First-principles data

1. LaPtI (space group P213): HSE computed E_g 2.46 eV
2. PtTi3S8 (space group R-3m): r2SCAN + SOC (remark: The undoped crystal's own electrons and holes change the coefficient by 10 μV/K or more up to 10¹⁹ per cm³ at 600 K and up to 10²⁰ at 900 K, and the second set's often at heavier doping and lower temperature too. Those values hang on the gap, and on giving electrons and holes the same relaxation time. r2SCAN usually makes a gap too narrow. HSE06 gives these bands a gap of 0.74 eV) S (undoped, 300 K) 140 μV/K, S (undoped, 600 K) 90 μV/K, S (undoped, 900 K) 64 μV/K
3. cubic nickel diarsenide: HSE06 + SOC undoped Seebeck coefficient at 300 K in the density-of-states scattering model 17 μV/K, undoped Seebeck coefficient at 600 K in the density-of-states scattering model 23 μV/K, undoped Seebeck coefficient at 900 K in the density-of-states scattering model 27 μV/K
4. La2Pt2Pd2P3 (space group I-4m2): r²SCAN density 9.512 g/cm3, mean nearest-neighbor separation 2.570 Å, a-axis lattice constant 4.189 Å, length of lattice vector c 19.38 Å, average nearest-neighbor distance at the 15-coordinate La site 3.220 Å
5. Na2BaMg(PO4)2 (space group P-3): r²SCAN DOS effective mass m_d* of the conduction band 0.47 m_0, N_c at 300 K 8e+18 per cm³, energy offset of the second conduction band from the first 1.47 eV, hole mass 4.3 m_0, hole DOS effective mass 8.5 m_0, effective valence band density of states (300 K) 6.2e+20 per cm³
6. CsZrPS5 (space group P-1): HSE computed direct band gap 2.83 eV, computed band gap with SOC 2.72 eV
7. SrAs2O4 (space group C2): r²SCAN (remark: signs depend on the cell's orientation) NLO coefficient d22 1.04 pm/V, NLO coefficient d16 -0.38 pm/V, NLO coefficient d14 -0.07 pm/V, NLO coefficient d23 -0.06 pm/V
8. SrMg2Sb2 (space group P-3m1): Boltzmann equation in r2SCAN r2SCAN BTE coherent share of κ_lat at 300 K 0.97 %, r2SCAN Boltzmann-transport lattice thermal conductivity anisotropy (highest/lowest direction) at 300 K 1.11, smallest eigenvalue of the κ_L tensor at 300 K (r2SCAN-BTE) 7.05 W m⁻¹ K⁻¹, mean relative phonon linewidth at 300 K (BTE, r2SCAN) 0.94 %, lattice thermal conductivity (κ_xx + κ_yy + κ_zz)/3 at 300 K in r2SCAN 7.55 W m⁻¹ K⁻¹
9. Sr3EuRhO6 (space group R-3c): r²SCAN electron occupation of the 2p subshell per oxygen atom 5.1, O 2p-band center vs. VBM (occupied states) -2.88 eV
10. NaCd2F5 (space group Cmcm): r²SCAN heat of formation -2.55 eV atom⁻¹
11. UO3 (space group P212121): r²SCAN rms atomic displacement of uranium per Cartesian direction at 298 K 0.064 Å, rms atomic displacement of oxygen per Cartesian direction at 298 K 0.096 Å
12. Ca4Ni (space group Pm-3m): GGA-PBEsol atomic volume 33.2 Å³ per atom